We ran rev-vdW-DF2 on monoclinic Bi<sub>2</sub>SSc<sub>2</sub>Se<sub>4</sub>Te (#12) and found that its energy of mixing from Bi4Se4TeS and Sc4Se4TeS in the C2/m structure is 33.32 meV/atom.